Simulation summary

Crystal & Space group & Theory & Result \\
\hline
NiO2 & I41/amd & rev-vdW-DF2 & unit-cell volume 121.8 Å³; number of formula units Z 4 \\
Ru₃Ta₂Ca & P3̄m1, no. 164 & r2SCAN & unit-cell volume (6 atoms) 98.46 Å³ \\
Hf₃SbN & Pm3̄m, no. 221 & PBEsol & unit-cell volume 86.50 Å³; number of atoms in the cell 5; volume per atom 17.30 Å³ \\
V₂BeF₁₂ & P2₁, no. 4 & r2SCAN+U+rVV10 & unit-cell volume (Z = 2) 327.3 Å³ \\